compound & space group & case & method & lowest zone-center optical phonon frequency (negative if imaginary) [cm-1] \\
\hline
AgIn3Sb2Te2 & P-4m2 & +3% biaxial strain in the (001) plane, other dimensions held & GAM & 30.03 \\